DFT results

non-crystalline Ti–Hf–Si–Ta–O (12.5 at.% Ti, 10.2 at.% Hf, 8.3 at.% Si, 2 at.% Ta and 67 at.% O) by r²SCAN+rVV10 (remark: a learned potential made the glass) → density 5.480 g/cm^3, Young modulus 106.436 GPa, ⟨CN_cation⟩ 5.366, mean bond length 1.935 Å, formation energy -3.299 eV/atom
Nb3TeI7 in P3m1, #156 by r²SCAN + SOC → valence-band spin splitting 10 meV, k-linear spin-splitting coefficient of the valence band 0.13 eV Å, spin splitting of the conduction band 0.00 meV
KBCF6 in P21/c by r2SCAN → B0 19 GPa
Cu3Au-type PtNi3, [110], [001] shear strain component = +3.6% by MVS → calculated bandgap 0.00 eV